Computed values

DFT-HSE06 run on TiCrNiAl (F4̄3m) (remark: another spin order may be lower) finished: total spin moment = 5.0 μB/formula unit
DFT-PBEsol run on CoAgCu3 (R3m) (remark: another spin order may be lower) finished: magnetic moment per formula unit = 1.54 μB
DFT-r2SCAN run on ZrV2O (Cmmm) (remark: another spin order may be lower) finished: total spin moment per formula unit = 1.04 μB
DFT-r2SCAN run on Ti₃PdO (I4/mcm) (remark: the magnetic order is undecided) finished: total magnetic moment per formula unit = 1.32 μB
HSEsol run on Cs₂LiNbSe₄ (C2) finished: magnetic moment = 0.00 μB/formula unit
r2SCAN+rVV10 run on Ga4SnTe9 (P4) finished: net magnetic moment = 0.00 μB per formula unit
DFT-r2SCAN run on Ti₄B₂N₃ (P3̄m1) finished: magnetic moment = 0.00 μB per formula unit
DFT-r2SCAN run on LiRhS2 (R-3m) finished: net moment per formula unit = 0.00 μB
DFT (LDA) run on Mn₅Tl₂Al (I4/mmm) (remark: not the ground state) finished: net magnetisation per formula unit = 9.61 μB
DFT-r2SCAN run on SrNi2Ge (P63/mmc) finished: total spin moment per formula unit = 0.00 μB
DFT-r2SCAN run on Nb₃V₃Sn₂ (R32) finished: total magnetic moment = 2.44 μB per formula unit
r2SCAN+rVV10 run on CrSe₃ (P2₁/c) finished: magnetic moment = 0.00 μB/formula unit
r2SCAN+U run on Ba₂TiF₆ (Pbca) finished: total magnetic moment = 0.00 μB/formula unit
r2SCANh run on BiTh2ON (Cccm) finished: total magnetic moment = 0.00 μB per formula unit
DFT-r2SCAN run on SrCaMn2Ge2 (P4mm) finished: total magnetic moment = 0.00 μB/formula unit
MS2 run on Cu2FeSnSe4 (I-42m) (remark: other calculations of this phase find no net moment) finished: total magnetic moment = 3.88 μB/formula unit
DFT-r2SCAN run on chalcopyrite BeGeN₂ finished: net magnetic moment = 0.00 μB/formula unit
DFT-r2SCAN run on Zr₂Si (I4/mcm) finished: net magnetic moment = 0.00 μB per formula unit
r2SCAN+rVV10 run on K₄Sr₂₈Sn₁₁Bi₂₈ (P23) finished: magnetic moment per formula unit = 0.00 μB
r2SCAN+rVV10 run on PtTiF7 (P-1) finished: total magnetic moment = 0.00 μB per formula unit
r2SCAN+U run on Sr₃NiO₅ (Pnnm) (remark: the magnetic order is undecided) finished: magnetic moment = 0.00 μB per formula unit
DFT-r2SCAN run on Ti₅CN₄ (I4/m) finished: net moment per formula unit = 0.00 μB
DFT-r2SCAN run on TaReSe₄ (P6̄m2) (remark: another spin order may be lower) finished: net moment per formula unit = 0.55 μB
PBE+U run on BaMnO₃ (R3m) (remark: another spin order may be lower) finished: total magnetic moment per formula unit = 1.0 μB